Simulation summary

compound  symmetry  functional  result
SnSiGe₂O₈  P-1, triclinic  MACE-MPA-0 (machine-learned potential)  volume of the unit cell 119.2 Å³; number of formula units Z 1; volume per atom 9.934 Å³
Ba₃Eu₃C₂Bi₂  P6₃/mmc, hexagonal  PBE+U  volume of the unit cell 649.4 Å³; number of formula units Z 2